Simulation summary

With r²SCAN, we obtain for In3LaSc2 (space group P4/mmm) an ε″ (interband, 3 eV) of 14 and an ε″ (interband, 5 eV) of 9.4.

Calculations on Pb3Hg2Se3Te2 (space group Cm) with r²SCAN (remark: doubtful: this method may have relaxed the cell to another structure than the given one) yield a calculated bandgap energy of 0.52 eV.

With r²SCAN, we obtain for Co2GeMn2Si (space group Pmc21) a magnetic moment of 1.33 μB per atom.

Calculations on RhIrIn2 (space group Fm-3m) with r²SCAN yield a volume-normalised absorption cross-section of a small spherical particle in water over 400–700 nm of 17 μm²/μm³ and a volume-normalised absorption cross-section of a small spherical particle in water over 700–1350 nm of 7.2 μm²/μm³.

With r²SCAN, we obtain for Li6O4Zn (space group P42/nmc) (300 K) a lattice heat conductivity of 5.8 W/(m·K), an isotopically pure lattice thermal conductivity of 6.0 W/(m·K), a polycrystalline lattice thermal conductivity (100 nm grain size) of 4.3 W/(m·K), a phonon thermal diffusivity of 1.7 mm²/s, an isochoric heat capacity per unit volume of 3.38 MJ/(m³ K) and a heat-capacity-weighted anharmonic linewidth-to-frequency ratio in percent of 2.7.

With r²SCAN, we obtain for Ti2FeNi9 (space group P4/mmm) an unscreened free-electron (Drude) plasma energy of 2.60 eV, a smallest principal Drude plasma energy ħω_p of 2.45 eV, a lowest plasmon frequency of 12.05 eV, a negative of the ratio of the real to the imaginary part of the permittivity at 633 nm of 0.14, an absorptance averaged over the solar spectrum in the opaque limit of 34 % and a visible light transmittance of a 10 nm film of 10 %.

With r²SCAN+rVV10, we obtain for C12H6N18ORb2 (space group C2/c) a C11 of 43.6 GPa, a C12 of 23.0 GPa, a C13 of 16.3 GPa, a C22 of 22.1 GPa, a C23 of 16.0 GPa and a C33 of 24.4 GPa.

With r²SCAN, we obtain for NiSiZr2 (space group P21/m) a highest phonon energy ħω_max of 44 meV.

With RPA@r²SCAN, we obtain for AlLiS2 (space group R3m) a heat of formation of -1.52 eV atom⁻¹.

With r²SCAN, we obtain for V11W2 (space group R-3m) a product of resistivity and electron mean free path along the least favourable axis of 22.2 ×10⁻¹⁶ Ω m² and a current spin polarisation P of 5 %.

With r²SCAN+D3(BJ), we obtain for HfS4Se4Ti2Zr (space group C2/m) (at 2 GPa) a mean atomic volume of 21.1 Å³ per atom.

Calculations on a missing Cu atom (V_Cu) in enargite-type Cu3S4Sb (Wyckoff site 4b, x = 0.25, y = 0.33, z = 0.5, growth conditions minimizing the defect formation energy) with r²SCAN with HSE06 band edges (remark: further charges may be stable) yield an E_form at the VBM (q = -1) of 0.55 eV.

With r²SCAN+U, we obtain for Cl4CrLi2 (space group C2/c) a Li rms displacement from equilibrium along a, ⟨u_a²⟩^(1/2), at 298 K of 0.160 angstrom, a b-axis RMS displacement of Li at 298 K of 0.161 angstrom, a root-mean-square displacement of lithium along the c axis at 298 K of 0.172 angstrom, a Cr rms displacement from equilibrium along a, ⟨u_a²⟩^(1/2), at 298 K of 0.116 angstrom, a b-axis RMS displacement of Cr at 298 K of 0.116 angstrom and a root-mean-square displacement of chromium along the c axis at 298 K of 0.136 angstrom.

With HSE, we obtain for CdCl5KTl2 (space group Immm) a calculated bandgap energy of 4.05 eV.

With r²SCAN+rVV10, we obtain for AgC2N2H4S (space group P-1) a bulk modulus B of 24 GPa.

Calculations on NiGaS2Cl (space group Cc) with r²SCAN+rVV10 yield an interlayer slip barrier per unit area of 0.35 meV/Å^2.

Calculations on AlCrIrV (space group F-43m) with r²SCAN yield a D(E_F) with spin-orbit interaction of 0.51 per eV per atom and a cohesion energy calculated with SO coupling of 5.07 eV atom⁻¹.

With r²SCAN, we obtain for AcNa2S4Y (space group P2/m) (at 1.5 GPa) (remark: without LO-TO splitting) a highest phonon wavenumber at q = 0 (without LO–TO splitting) of 283 1/cm.

With r²SCAN+rVV10, we obtain for Rb2Pd2Hg (space group R-3m) a real part of the relative permittivity at 633 nm of -2.0 and an Im(ε) at 633 nm of 3.7.

Calculations on ZnGeP2 (100) on CaHBr (001) with r²SCAN+rVV10 with HSE06 band edges yield a valence band offset (film relative to the substrate) of 1.53 eV and a conduction band offset (film relative to the substrate) of -1.76 eV.

With r²SCAN, we obtain for Au2NiSc3 (space group P4/mmm) a mean atomic volume of 18.1 Å³ per atom.

Calculations on AlCaH5 (space group P21/c) with r²SCAN yield a bulk modulus B of 47 GPa.

With r²SCAN+U, we obtain for F4NiZn (space group P-1) a C44 of 31.0 GPa, a C55 of 38.6 GPa, a C66 of 35.5 GPa, a C14 of -0.7 GPa, a C15 of 8.1 GPa and a C16 of -10.8 GPa.

Calculations on AlFeReRu (space group F-43m) with LDA yield a DOS near E_F (about ±0.2 eV) of 1.025 states/eV per atom, a mean magnitude of the group velocity on the Fermi surface of 2.128 10⁵ m/s, a spin polarisation of the electronic states near the Fermi level of 67.78 % and a maximum local spin moment of 1.228 μB.

With r²SCAN+rVV10, we obtain for Cmcm ZrSi2(001) on C2/c Ta2O5(100) a closest atomic contact across the interface of 1.75 angstrom and an interface dipole potential step ΔV of -0.231 eV.

Calculations on Ge at the As position (Ge_As) in wurtzite AsIn (at the defect's most favorable μ limit) with r²SCAN+rVV10 with HSE06 band edges yield a midgap formation energy of 0.73 eV.

Calculations on holes in AgPSe (space group Pnma) with r²SCAN + SOC (remark: The undoped crystal's own electrons and holes change the coefficient by 10 μV/K or more up to 10²⁰ per cm³ at 300 K, up to 10²⁰ at 600 K and up to 10²¹ at 900 K, and the second set's often at heavier doping and lower temperature too. Those values, of which some even have their sign reversed, hang on the overlap, and on giving electrons and holes the same relaxation time. r2SCAN can close a real gap) yield a (PF/τ)_max (300 K) of 4.2 ×10¹⁰ W/(m K² s), a (PF/τ)_max (600 K) of 9.7 ×10¹⁰ W/(m K² s) and a (PF/τ)_max (900 K) of 9.0 ×10¹⁰ W/(m K² s).

Calculations on the NaO4Rb3Ti (001) surface (space group P21/c) (top layer Rb, then O, Rb and RbNa, from the bulk band edges) with r²SCAN yield a surface ionization potential (IP) of 3.58 eV.

With r²SCAN, we obtain for Au9Ga13Sr4 (space group P-6m2) a mean atomic volume of 20.3 Å³ per atom.

With r²SCAN+U shifted to the HSE06 gap, we obtain for Mn2O4V (space group Cm) a calculated E_onset − E_g of 0.07 eV, a direct-transition absorption onset at α = 10 × 10⁴ cm⁻¹ of 1.31 eV, an α_dir(589 nm) of 34 per μm and a theoretical maximum power conversion efficiency of a 0.5 μm thick solar cell from direct absorption of 30.6 %.

Calculations on Ag3Ba4Te (space group Pm) with r²SCAN yield a C44 of 14.1 GPa, a C55 of 8.4 GPa, a C66 of 13.5 GPa, a C15 of -3.4 GPa, a C25 of 2.3 GPa and a C35 of 4.0 GPa.

With r²SCAN+rVV10, we obtain for Pu3Rb3S8V (space group R-3m) a mean atomic volume of 28.1 Å³ per atom.